[r2SCAN+rVV10] K₃TiMn₂As₃S in No. 8: cell volume V = 558.8 Å³, number of atoms in the cell = 20
[DFT (r2SCAN)] Zr6Rh5Pd in Immm: cell volume V = 428.2 Å³, number of atoms in the cell = 24